Computed values

Formula & Space group & Theory & Result \\
\hline
Pb2Si3C2Ge3 & R3m & PBE & unit cell volume (hexagonal axes) 610.0 Å³; number of formula units Z 3 \\
Ge2 O8 Sn1 Zr1 & Cmmm & SCAN & unit cell volume (24 atoms) 262.4 Å³; volume per atom 10.93 Å³ \\